Computed values

[r2SCAN meta-GGA] VZrO₄F (No. 12), at 300 K: frequency at which the normalised accumulated lattice thermal conductivity for 100 nm crystallites reaches 50% = 97 1/cm, frequency at which the normalised accumulated lattice thermal conductivity for 100 nm crystallites reaches 90% = 373 1/cm
[r2SCAN meta-GGA] SrBaSi₄ (No. 62), at 300 K: frequency at which the normalised accumulated lattice thermal conductivity for 100 nm crystallites reaches 50% = 37 1/cm, frequency at which the normalised accumulated lattice thermal conductivity for 100 nm crystallites reaches 90% = 87 1/cm
[r2SCAN meta-GGA] Sr2TiIrO6 (C2/m), at 600 K: frequency at which the normalised accumulated lattice thermal conductivity for 100 nm crystallites reaches 50% = 99 1/cm, frequency at which the normalised accumulated lattice thermal conductivity for 100 nm crystallites reaches 90% = 294 1/cm
[r²SCAN+rVV10] Sn₂SeS₃ (No. 8), at 600 K: frequency at which the normalised accumulated lattice thermal conductivity for 100 nm crystallites reaches 50% = 58 1/cm, frequency at which the normalised accumulated lattice thermal conductivity for 100 nm crystallites reaches 90% = 122 1/cm
[r²SCAN+rVV10] ZrBa₂Te₂S₂ (No. 139), at 600 K: frequency at which the normalised accumulated lattice thermal conductivity for 100 nm crystallites reaches 50% = 61 1/cm, frequency at which the normalised accumulated lattice thermal conductivity for 100 nm crystallites reaches 90% = 191 1/cm
[r²SCAN+U] SnMn₂PbO₈ (No. 65), at 300 K: frequency at which the normalised accumulated lattice thermal conductivity for 100 nm crystallites reaches 50% = 129 1/cm, frequency at which the normalised accumulated lattice thermal conductivity for 100 nm crystallites reaches 90% = 333 1/cm
[r²SCAN+U] CoSb₂O₆ (No. 162), at 300 K: frequency at which the normalised accumulated lattice thermal conductivity for 100 nm crystallites reaches 50% = 102 1/cm, frequency at which the normalised accumulated lattice thermal conductivity for 100 nm crystallites reaches 90% = 315 1/cm
[r2SCAN meta-GGA] HgCr2S4 (Fd-3m), at 300 K: frequency at which the normalised accumulated lattice thermal conductivity for 100 nm crystallites reaches 50% = 140 1/cm, frequency at which the normalised accumulated lattice thermal conductivity for 100 nm crystallites reaches 90% = 215 1/cm
[r2SCAN meta-GGA] melilite-type Be₂Nd₂SiO₇, at 300 K: frequency at which the normalised accumulated lattice thermal conductivity for 100 nm crystallites reaches 50% = 84 1/cm, frequency at which the normalised accumulated lattice thermal conductivity for 100 nm crystallites reaches 90% = 293 1/cm
[r2SCAN meta-GGA] scheelite VEuO₄, at 600 K: frequency at which the normalised accumulated lattice thermal conductivity for 100 nm crystallites reaches 50% = 77 1/cm, frequency at which the normalised accumulated lattice thermal conductivity for 100 nm crystallites reaches 90% = 311 1/cm
[r²SCAN+rVV10] In₃AsS₃ (No. 8), at 600 K: frequency at which the normalised accumulated lattice thermal conductivity for 100 nm crystallites reaches 50% = 39 1/cm, frequency at which the normalised accumulated lattice thermal conductivity for 100 nm crystallites reaches 90% = 93 1/cm
[r²SCAN+rVV10] Cd₂HgMgS₄ (No. 121), at 300 K: frequency at which the normalised accumulated lattice thermal conductivity for 100 nm crystallites reaches 50% = 45 1/cm, frequency at which the normalised accumulated lattice thermal conductivity for 100 nm crystallites reaches 90% = 98 1/cm
[r2SCAN meta-GGA] HfGeO4 (I41/amd), at 300 K: frequency at which the normalised accumulated lattice thermal conductivity for 100 nm crystallites reaches 50% = 97 1/cm, frequency at which the normalised accumulated lattice thermal conductivity for 100 nm crystallites reaches 90% = 270 1/cm
[r2SCAN meta-GGA] CrMg₂CaN₄ (No. 31), at 600 K: frequency at which the normalised accumulated lattice thermal conductivity for 100 nm crystallites reaches 50% = 90 1/cm, frequency at which the normalised accumulated lattice thermal conductivity for 100 nm crystallites reaches 90% = 288 1/cm
[r2SCAN meta-GGA] Al₃CuP₂Se₂ (No. 115), at 300 K: frequency at which the normalised accumulated lattice thermal conductivity for 100 nm crystallites reaches 50% = 107 1/cm, frequency at which the normalised accumulated lattice thermal conductivity for 100 nm crystallites reaches 90% = 308 1/cm
[r²SCAN+U] MoVAlO₆ (No. 102), at 600 K: frequency at which the normalised accumulated lattice thermal conductivity for 100 nm crystallites reaches 50% = 131 1/cm, frequency at which the normalised accumulated lattice thermal conductivity for 100 nm crystallites reaches 90% = 332 1/cm
[r2SCAN meta-GGA] InScO₃ (No. 194), at 600 K: frequency at which the normalised accumulated lattice thermal conductivity for 100 nm crystallites reaches 50% = 139 1/cm, frequency at which the normalised accumulated lattice thermal conductivity for 100 nm crystallites reaches 90% = 354 1/cm
[r2SCAN meta-GGA] Sc₃BiS₆ (No. 11), at 300 K: frequency at which the normalised accumulated lattice thermal conductivity for 100 nm crystallites reaches 50% = 91 1/cm, frequency at which the normalised accumulated lattice thermal conductivity for 100 nm crystallites reaches 90% = 234 1/cm
[r²SCAN+rVV10] Bi₆TeO₁₂ (No. 148), at 600 K: frequency at which the normalised accumulated lattice thermal conductivity for 100 nm crystallites reaches 50% = 41 1/cm, frequency at which the normalised accumulated lattice thermal conductivity for 100 nm crystallites reaches 90% = 191 1/cm
[r2SCAN meta-GGA] SnCrPdO₆ (No. 102), at 300 K: frequency at which the normalised accumulated lattice thermal conductivity for 100 nm crystallites reaches 50% = 114 1/cm, frequency at which the normalised accumulated lattice thermal conductivity for 100 nm crystallites reaches 90% = 238 1/cm
[r2SCAN meta-GGA] AlBa₂H₇ (No. 15), at 300 K: frequency at which the normalised accumulated lattice thermal conductivity for 100 nm crystallites reaches 50% = 49 1/cm, frequency at which the normalised accumulated lattice thermal conductivity for 100 nm crystallites reaches 90% = 95 1/cm
[r2SCAN meta-GGA] layered RhLiO₂, at 300 K: frequency at which the normalised accumulated lattice thermal conductivity for 100 nm crystallites reaches 50% = 139 1/cm, frequency at which the normalised accumulated lattice thermal conductivity for 100 nm crystallites reaches 90% = 427 1/cm
[r²SCAN+rVV10] In₂BiTe₄ (No. 126), at 300 K: frequency at which the normalised accumulated lattice thermal conductivity for 100 nm crystallites reaches 50% = 27 1/cm, frequency at which the normalised accumulated lattice thermal conductivity for 100 nm crystallites reaches 90% = 112 1/cm
[r²SCAN+U] MgMn2F6 (P42/mnm), at 300 K: frequency at which the normalised accumulated lattice thermal conductivity for 100 nm crystallites reaches 50% = 87 1/cm, frequency at which the normalised accumulated lattice thermal conductivity for 100 nm crystallites reaches 90% = 215 1/cm
[r2SCAN meta-GGA] CuBaP (No. 187), at 600 K: frequency at which the normalised accumulated lattice thermal conductivity for 100 nm crystallites reaches 50% = 63 1/cm, frequency at which the normalised accumulated lattice thermal conductivity for 100 nm crystallites reaches 90% = 119 1/cm
[r2SCAN meta-GGA] Ta₂MgO₆ (No. 150), at 300 K: frequency at which the normalised accumulated lattice thermal conductivity for 100 nm crystallites reaches 50% = 78 1/cm, frequency at which the normalised accumulated lattice thermal conductivity for 100 nm crystallites reaches 90% = 224 1/cm
[r²SCAN+rVV10] HfIn₃Y₃Se₈ (No. 166), at 300 K: frequency at which the normalised accumulated lattice thermal conductivity for 100 nm crystallites reaches 50% = 48 1/cm, frequency at which the normalised accumulated lattice thermal conductivity for 100 nm crystallites reaches 90% = 173 1/cm
[r²SCAN+rVV10] SmRbS₂ (No. 166), at 300 K: frequency at which the normalised accumulated lattice thermal conductivity for 100 nm crystallites reaches 50% = 63 1/cm, frequency at which the normalised accumulated lattice thermal conductivity for 100 nm crystallites reaches 90% = 120 1/cm
[r2SCAN meta-GGA] Rh2O3(II)-type Ga₂O₃, at 300 K: frequency at which the normalised accumulated lattice thermal conductivity for 100 nm crystallites reaches 50% = 111 1/cm, frequency at which the normalised accumulated lattice thermal conductivity for 100 nm crystallites reaches 90% = 278 1/cm
[r2SCAN meta-GGA] Ag2Ga2SeS3 (C2), at 300 K: frequency at which the normalised accumulated lattice thermal conductivity for 100 nm crystallites reaches 50% = 39 1/cm, frequency at which the normalised accumulated lattice thermal conductivity for 100 nm crystallites reaches 90% = 129 1/cm
[r2SCAN meta-GGA] AlPbIO₆ (No. 149), at 600 K: frequency at which the normalised accumulated lattice thermal conductivity for 100 nm crystallites reaches 50% = 106 1/cm, frequency at which the normalised accumulated lattice thermal conductivity for 100 nm crystallites reaches 90% = 401 1/cm
[r2SCAN meta-GGA] Zn2InSbO6 (R3), at 600 K: frequency at which the normalised accumulated lattice thermal conductivity for 100 nm crystallites reaches 50% = 72 1/cm, frequency at which the normalised accumulated lattice thermal conductivity for 100 nm crystallites reaches 90% = 233 1/cm